DFT results

Q: What does r²SCAN give for Sr2AlO3Br [P4/nmm]?
A: The cell volume is 231.0 Å³ and the number of formula units Z is 2.